DFT results

## rhombohedral YOCl
r²SCAN+rVV10 results
average volume of yttrium atoms by Bader partitioning: 12.8 Å³
average volume of oxygen atoms by Bader partitioning: 14.3 Å³
average volume of chlorine atoms by Bader partitioning: 30.2 Å³

## AgMgGaF6 in P-31c
r2SCAN meta-GGA results
single-crystal elastic constant C11: 118 GPa
single-crystal elastic constant C12: 64.9 GPa
single-crystal elastic constant C13: 40.2 GPa
single-crystal elastic constant C33: 52.0 GPa
single-crystal elastic constant C44: 15.0 GPa
single-crystal elastic constant C15: 6.2 GPa

## PdC10N2H10Cl2 in P-1
r²SCAN+rVV10 results
hole effective mass at 12° from [110]: 42 m_e

## TiPt8 in I4/mmm, (100) slab, d_slab = 12.4 Å
HSE06 hybrid DFT results
computed band gap: 0.00 eV

## Pt3SnBi5 in P2/m
r²SCAN+rVV10 results
DOS(EF) (with SOC): 0.29 per eV per atom

## Zn3P2O8 in P-1, -2.25% [010] uniaxial strain
B3PW91 results
computed lowest direct bandgap: 5.824 eV

## Ga3AsS3 in Cm
r²SCAN + spin-orbit coupling results
σ/τ at zero doping and T = 900 K: 0.0041 ×10¹⁸ per Ω m s

## Ga4SnSb2Se in I-42m, (101) slab, terminated by a half layer of Sn over Ga, from the bulk band edges
r²SCAN+rVV10 results
surface EA: 4.20 eV

## ErCuW2O8 in P-1
HSE06 hybrid DFT results
ε∞: 4.42
optical refractive index: 2.10
double refraction: 0.208
normal-incidence reflectance below the band gap: 0.126
αe: 19.3 Å³ per formula unit

## K2Ba2NpO6 in C2/m
r²SCAN+U results
computed Eg (direct): 2.97 eV
computed band gap including spin-orbit coupling: 2.67 eV

## PrZnSbO in P4/nmm, (001) slab, terminated by a half layer of Zn over Sb, from the bulk band edges
r2SCAN meta-GGA results
remark: 4f levels left out
surface EA: 4.31 eV

## HoRu2SiC in Cmcm
r2SCAN meta-GGA results
bulk modulus: 199 GPa